WLi5Br8 (Cmmm) was studied in r2SCAN+U, where its m_e* (DOS) equals 9.8 m_e, its CB effective density of states at room temperature equals 7.7e+20 per cm³, its energy distance to the next-lowest conduction band with the same spin orientation equals 0.00 eV, its hole effective mass equals 45 m_e, its m_dh* equals 17 m_e and its N_V (300 K) equals 1.7e+21 per cm³.